| Crystal | Symmetry | Theory | Net moment [μB/formula unit] |
|---|---|---|---|
| Bi2SrBaLi2 | #164 | r2SCAN+rVV10 | 0.00 |
| CdBiO2Br | #63 | r2SCAN+D4 | 0.00 |
| CrCoSe3 | #36 | DFT (r2SCAN) | 4.22 |
| Sn2TaSc2B4 | #187 | DFT (r2SCAN) | 0.00 |